{"formula": "Al5Ga3P6Sb2", "sg": "No. 8", "xc": "r²SCAN", "average nearest-neighbor distance at the 4-coordinate P site [Å]": 2.396}